Formula	Space group	System	Functional	Remark	Result	observed
AlTi7N8	Fm-3m	Al 2p3/2 core level	HSE06	-	core-level binding energy referenced to the Fermi level 74.68 eV	-
FeYC₂	P4/nmm	-	PBEsol	without LO-TO splitting	ω_max(Γ) 1073 cm^-1	-
TiBaNa₂Se₄	I4̄2m	-	r2SCAN+SOC	-	valence-band split-off energy 0.19 eV; spin splitting of the valence band 2 meV; linear spin-splitting coefficient for holes 0.13 eV Å; spin-orbit-induced spin splitting in the conduction band 0.00 meV	-
Cd₂AgTlCl₈	P2/m	-	r2SCAN+rVV10 shifted to the HSE06 gap	-	calculated absorption onset energy minus bandgap 0.56 eV; optical absorption edge at 10 μm⁻¹ (direct transitions only) 3.43 eV; α at 589 nm (direct transitions only) 0.19 per μm; limiting efficiency of a 0.5-micrometre-thick solar cell based on the direct absorption spectrum 11.3 %	-
RuNaO₂	C2/m	-	r2SCAN	-	Ru 4d orbital occupancy per atom 6.4; barycentre of the filled part of the Ru 4d band referenced to the Fermi energy -2.69 eV; O 2p orbital occupancy per atom 5.0; barycentre of the filled part of the O 2p band referenced to the Fermi energy -5.26 eV	-
N₂O₁₄S₃ (201)	Cc	-	r2SCAN+rVV10	-	surface energy 0.2 J/m²	-
Zr2NiAs	P21/m	-	r2SCAN	-	energy below which phonons contribute half of the electrical resistivity at 77 K 17 meV	-
TlLa₃C	Pm3̄m	-	r2SCAN	-	absorptive part of the interband relative permittivity at 0.5 eV 24; absorptive part of the interband relative permittivity at 0.75 eV 24; absorptive part of the interband relative permittivity at 1 eV 23; absorptive part of the interband relative permittivity at 1.25 eV 27; absorptive part of the interband relative permittivity at 1.5 eV 20; absorptive part of the interband relative permittivity at 2 eV 18	-
PtBa₂Ge	P2₁/m	-	r2SCAN	-	fraction of incident sunlight absorbed by an opaque specimen 57 %; daylight transmission at 10 nm thickness 37 %; width of the hyperbolic region 0.00 eV; mean interband ε″ (800–2500 nm) 16	-
trilead tetraoxide	P4₂/mbc	-	GW (G0W0@r2SCAN)	-	calculated Eg^dir 2.59 eV; quasiparticle weight at the valence band maximum 0.76; Z_CBM 0.79; calculated Eg (with SOC) 2.47 eV; calculated lowest direct energy gap with spin–orbit effects 2.53 eV	band gap = 2.1 eV (diffuse reflectance spectroscopy)
Mg₂₄Dy₅	I4̄3m	-	r2SCAN	-	Dy 5d orbital occupancy per atom 2.8; barycentre of the filled part of the Dy 5d band referenced to the Fermi energy -1.26 eV	-
PdCoRu₂W₂Si₆	Fmm2	-	PBEsol	-	DOS near EF (about ±0.4 eV) 0.362 states/eV per atom; ΔH_mix relative to WRuCoSi₃ (Pmm2) and WRuPdSi₃ (Pmm2) -9.581 meV/atom	-
Ta₂Sr₆O₁₁	P1	-	r2SCAN	-	electronic dielectric constant 3.62; lattice contribution to the static dielectric constant 11.4; n 1.90; birefringence 0.021; normal-incidence reflectivity from ε∞ 0.097; electronic polarizability 32.7 Å³ per formula unit	-
3R-tungsten(IV) selenide	-	W antisite on the Se site, site 3a at 0 0 0.42	r2SCAN+rVV10 with HSE06 band edges	-	zero-phonon transition energy for electron capture by the q = +1 defect 0.89 eV; reorganisation energy λ for electron capture by a centre of charge +1 0.06 eV; peak emission energy Eem for electron capture at charge +1 (if radiative) 0.83 eV; 300 K emission peak width (FWHM) for capture of a CBM electron by the +1 charge state 0.14 eV	-
Al₄Ni₂CoIr	R3̄m	neutral Ni antisite on the Ir site, 32-atom cell	PBEsol	-	DOS near EF (about ±0.4 eV) 0.539 states/eV per atom; degree of spin polarisation around EF -6.34 %; net spin magnetic moment per cell 2.192 μB; largest local magnetic moment (spin contribution) 0.453 μB	-
Sr2PrSbO6	P21/c	at 600 K	r2SCAN	-	median mean free path of heat-carrying phonons 9.3 nm; median group velocity vg of the heat carriers 2.8 km/s; median τ of heat-carrying phonons 2.7 ps	-